Computed values

Formula  Symmetry  Method  Result
Sr4Cu2O7  P21/c  strained cells' levels (r2SCAN, without spin-orbit coupling)  hole deformation potential Ξ$_h$ 1.7 eV
ScAg$_4$Al  F$\bar{4}$3m, No. 216  HSE06 hybrid DFT  minimum optical phonon frequency ω$_{min}$ at the Γ point (imaginary modes negative) -43.91 1/cm
InGa$_3$As$_4$  Pm$\bar{3}$m, No. 221  DFT (PBEsol)  compression modulus 79 GPa
CaZrGeO$_5$  P$\bar{1}$, No. 2  r2SCAN meta-GGA  dν/dP of the highest-wavenumber mode 4.9 cm-1/GPa; mode Grüneisen parameter of the highest-frequency phonon 0.59; min. Grüneisen γ (modes ≥ 50 cm-1) -0.72; bulk modulus (K) 104 GPa